First-principles data

At the r2SCAN+rVV10 level, Na₂Li₂MgZnTe₄ (No. 8) shows a unit cell volume (20 atoms) of 533.5 Å³.

According to DFT (r2SCAN), Au₉InBi₂ (No. 2) has a unit cell volume (12 atoms) of 248.3 Å³.

At the r2SCAN+rVV10 level, RbSnSeS₂ (No. 2) shows a unit cell volume (Z = 2) of 291.4 Å³.

At the MACE-MPA-0 (machine-learned potential) level, IrPdCuAl (No. 216) shows a unit cell volume (16 atoms) of 218.4 Å³ and a volume per atom of 13.65 Å³.